Simulation summary

Compound & Symmetry & Functional & Result \\
\hline
Sc2CuAl3 & P3m1 & N12 & unit cell volume 104.8 Å³; number of formula units Z 1 \\
Sr2Ag4AlPbGe2 & C2 & DFT-r2SCAN & unit cell volume (Z = 2) 458.7 Å³; volume per atom 22.94 Å³ \\
GeIrO3 & P-1 & DFT-r2SCAN & unit-cell volume (60 atoms) 617.4 Å³ \\
SrCaPd4Ge2 & P-6m2 & DFT-r2SCAN & volume of the unit cell 165.4 Å³; number of atoms in the cell 8 \\
Pb2RuZrO6 & I4/m & DFT-PBEsol & conventional cell volume 260.0 Å³; number of formula units Z 2 \\
Zr2Ag & I4/mmm & rev-vdW-DF2 & cell volume 126.0 Å³; number of atoms in the cell 6 \\
hexagonal Laves phase HfFe2 & - & DFT-PBE & unit cell volume 170.4 Å³; number of formula units Z 4 \\
Al2B2N2AsP & P-6m2 & PBE+D3 & unit cell volume 123.3 Å³; number of formula units Z 1; volume per atom 15.41 Å³ \\